O8SnZr3 (space group I-42m, no. 121), n-type conduction by HSE06 + spin-orbit coupling => maximum power factor per unit relaxation time (PF/τ) for Seebeck magnitudes ≥ 100 μV/K at room temperature 13 ×10¹⁰ W/(m K² s)